In₆ScZr (No. 123) / r2SCAN meta-GGA / absorption of a small sphere in water (400 to 700 nm) 14 μm²/μm³ / absorption of a small sphere in water (700 to 1350 nm) 4.9 μm²/μm³